Calculated properties

According to r2SCAN, Ba2SrPd4Sn3 in P-4m2 has a worst-axis ρ_0λ of 52.9 ×10⁻¹⁶ Ω m².
According to r2SCAN, tetragonal CaRhPt2B in No. 123 has a worst-axis ρ_0λ of 101 ×10⁻¹⁶ Ω m².